Simulation summary

According to DFT (r2SCAN), La$_2$Ir$_4$GeSb$_3$ (space group #115) has a shear modulus of 45.8 GPa, a modulus of elasticity in tension of 125 GPa, a Poisson ratio of 0.36, a ρ of 11.7 g/cc, an incompressibility K of 146 GPa and an A^U of 0.26.
According to hybrid DFT (HSE06), a (001)-oriented emplectite BiCuS$_2$ surface (terminated by S over Cu, from the bulk band edges) has a surface EA of 4.6 eV.
According to r²SCAN+U+rVV10, SrPb$_2$MnBr$_8$ (space group #10) has an electron effective mass m$_e$* at 6° from the (001) normal of 0.85 mₑ, an electron effective mass along b of 1.4 mₑ and an electron effective mass along a direction 6° from [100] of 1.8 mₑ.
At the r²SCAN+U level, Na$_3$LiMn$_2$O$_6$ (space group #12) shows a Curie transition temperature of 19 K, a T$_{ord}$ (mean field) of 34 K, a Θ$_{CW}$ of 34 K, a spin-wave bandwidth of 9.1 meV, a quadratic spin-wave dispersion coefficient of 5.1 meV Å² and an exchange stiffness constant of 0.11 pJ/m.
At the PBEsol+DMFT at 600 K with a fixed double counting level, CoRuSi$_2$ (space group #4) (double counting: fixed, bands: pbesol, kelvin: 600) shows a magnetic-ion character at the poorer band edge in DMFT, set to 0 if gapless or if a wide band determines the gap of 0.00 %.
At the DFT (r2SCAN) level, NiIn$_3$ (space group #62) shows a real part of the dielectric constant at a wavelength of 633 nm of -14 and an Im(ε) at 633 nm of 28.
According to DFT (r2SCAN), Y5Co2Bi (space group I4/mcm) has an enthalpy of formation of -0.3 eV atom⁻¹.
At the PBE0 level, a vacancy–hydrogen defect pair (V$_\text{Sn}$–H$_\text{i}$) in rutile tin dioxide (space group #136) (remark: v_Sn–H_i can rearrange into a lower defect; v_Sn(-4) may not be converged; v_Sn can rearrange into a lower defect) shows a binding energy for (V$_\text{Sn}$-H$_\text{i}$)′′′ formed from V$_\text{Sn}$′′′′ + H$_\text{i}^{•}$ (isolated defects minus complex) of 3.37 eV.
At the DFT (r2SCAN) level, C$_{10}$H$_{17}$N$_3$O$_6$ (space group #2) shows a band gap E$_g$ neglecting spin-orbit coupling (r2SCAN) of 1.24 eV.
At the r²SCAN+rVV10 level, Ag2HgSnTe2Se2 (space group C2) shows a C$_{44}$ of 17.5 GPa, a C$_{55}$ of 11.1 GPa, a C$_{66}$ of 18.4 GPa, a C$_{15}$ of -3.9 GPa, a C$_{25}$ of 1.1 GPa and a C$_{35}$ of 6.8 GPa.
According to DFT (r2SCAN), LiPd$_6$Bi (space group #123) has a volume-specific absorption cross-section σ$_{abs}$/V of a small sphere in H₂O (400–700 nm) of 14 μm²/μm³ and a volume-specific absorption cross-section σ$_{abs}$/V of a small sphere in H₂O (700–1350 nm) of 3.4 μm²/μm³.
At the PBEsol with spin–orbit coupling level, Hf$_4$BiAsP$_2$ (space group #187) shows an electrical resistivity at 300 K of 43 μΩ·cm.
At the DFT (r2SCAN) level, Ga$_3$AlPN$_3$ (space group #6) (remark: doubtful: the gap is so narrow that the bands may be inverted) shows a harmonic mean of the directional hole effective masses of 0.357 mₑ.
According to DFT (r2SCAN), ZrCuAl$_2$ (space group #123) has an enthalpy of formation of -0.4 eV atom⁻¹.
At the HISS+SOC level, In$_2$Te (space group #166) shows an electronic density of states near the Fermi level (within about 0.2 eV) of 0.296 states/eV per atom.
At the DFT (r2SCAN) level, a (100)-oriented KY(SeO$_3$)$_2$ surface (space group #62) (terminated by Se over O, 2 O and Y) shows a displacement of surface selenium atoms away from the middle of the slab of -0.22 Å.
At the r²SCAN+U shifted to the HSE06 gap level, SrNi2TeO6 (space group R3) shows a refractive index for 589 nm light polarised normal to the c axis of 2.04 and a c-axis refractive index at 589 nm of 2.01.
According to DFT (r2SCAN), a (211)-oriented Heusler Pd$_2$TiIn surface has a surface energy of 1.6 J/m².
According to DFT (r2SCAN), PdAg$_3$ (space group #139) has a reflectance (λ = 450 nm) of 51 %, a reflectance (λ = 550 nm) of 56 %, a reflectance (λ = 633 nm) of 63 % and a reflectance (λ = 650 nm) of 64 %.
At the r²SCAN+rVV10 level, amorphous hafnium yttrium strontium oxide (Y/(Hf+Y+Sr) = 0.22, Sr/(Hf+Y+Sr) = 0.08) (remark: a learned potential made the glass) shows a harmonic specific heat at 100 K of 0.132 J/g·K, a harmonic specific heat at 150 K of 0.194 J/g·K, a harmonic specific heat at 200 K of 0.241 J/g·K, a harmonic specific heat at 250 K of 0.276 J/g·K, a harmonic specific heat at 300 K of 0.301 J/g·K and a harmonic specific heat at 400 K of 0.333 J/g·K.
At the DFT (r2SCAN) level, Ba2Pt3Ga5 (space group Ibam) shows an intraband plasma frequency of 2.94 eV, a r.m.s. Fermi speed of 4.10 ×10⁵ m/s, a resistivity–mean free path product (ρλ) of 25.4 ×10⁻¹⁶ Ω m², a minimum unscreened plasma frequency of 2.16 eV, a plasma frequency along the direction where it is highest of 3.40 eV and a ρ × λ (best axis) of 18.6 ×10⁻¹⁶ Ω m².
According to r²SCAN+rVV10 with HSE06 band edges, nitrogen substituting for oxygen in vanadium pentoxide (V$_2$O$_5$) (space group #62) (site 4c at 0.07 0.25 0.54, in equilibrium with the phases into which the crystal would decompose) (remark: further charges may be stable) has a ΔE$_f$(q = +3) with the Fermi energy at the VBM of -1.72 eV, a ΔE$_f$(q = +2) with the Fermi energy at the VBM of -0.02 eV, a ΔE$_f$(q = +1) with the Fermi energy at the VBM of 2.12 eV, a ΔE$_f$(q = 0) with the Fermi energy at the VBM of 4.81 eV and a ΔE$_f$(q = -1) with the Fermi energy at the VBM of 6.96 eV.
At the DFT (r2SCAN) level, Pd$_8$Ge$_2$P (space group #12) shows a number of electrons in occupied 4d states per Pd atom of 9.3, a DOS-weighted average of E − E$_F$ over occupied Pd 4d states of -3.16 eV, a number of electrons in occupied 4s states per Ge atom of 1.4, a DOS-weighted average of E − E$_F$ over occupied Ge 4s states of -9.57 eV, a number of electrons in occupied 4p states per Ge atom of 2.7 and a DOS-weighted average of E − E$_F$ over occupied Ge 4p states of -4.35 eV.
At the DFT (r2SCAN) level, YMo$_2$Si$_2$C (space group #123) shows a product of resistivity and electron mean free path along the least favourable axis of 15.6 ×10⁻¹⁶ Ω m².
At the optB88-vdW level, a neutral vacancy on the niobium sublattice (site 1 of 2) in Ti$_4$TaNb$_3$C$_8$ (space group #12) (48-atom cell) shows an electronic density of states near the Fermi level (within about 0.4 eV) of 0.256 states/eV per atom.
According to hybrid DFT (HSE06), Sr2BiRuO6 (space group P21/c) has a computed band gap of 1.3 eV.
According to DFT (r2SCAN), Na$_5$Dy$_4$Si$_4$O$_{16}$F (space group #82) has an rms thermal displacement of Na atoms parallel to c at 298 K of 0.157 Å, an rms thermal displacement of Na atoms normal to the c axis at 298 K of 0.106 Å, an rms thermal displacement of Dy atoms parallel to c at 298 K of 0.069 Å, an rms thermal displacement of Dy atoms normal to the c axis at 298 K of 0.064 Å, an rms thermal displacement of Si atoms parallel to c at 298 K of 0.061 Å and an rms thermal displacement of Si atoms normal to the c axis at 298 K of 0.067 Å.
At the DFT (r2SCAN) level, MgPtCuTl (space group #216) shows an electronic density of states near the Fermi level (within about 0.2 eV) of 0.292 states/eV per atom and a mean Fermi speed of 11.42 10⁵ m/s.
According to DFT (r2SCAN), Sr$_2$AgGa$_3$Ge$_4$ (space group #115) has an interband part of Im ε(ω) at a photon energy of 0.5 eV of 46, an interband part of Im ε(ω) at a photon energy of 0.75 eV of 35, an interband part of Im ε(ω) at a photon energy of 1 eV of 16, an interband part of Im ε(ω) at a photon energy of 1.25 eV of 12, an interband part of Im ε(ω) at a photon energy of 1.5 eV of 12 and an interband part of Im ε(ω) at a photon energy of 2 eV of 21.
At the r²SCAN+rVV10 level, Fm-3m CaSe(100) on R-3m Sb2Te2Se(0001) shows a work of interfacial separation of 0.307 J/m², a minimum atom–atom distance between film and substrate of 3.48 Å and an interface dipole of -0.293 eV.
At the r²SCAN+rVV10 level, AgHgUBr₆ (space group P3̄1c, No. 163) shows a volume per atom of 31 A^3/atom.
At the HSE06+D3 level, Mg2Al2S3Te2 (space group P-3m1) (at 1.5 GPa) shows a relative volume change of -4.175 %.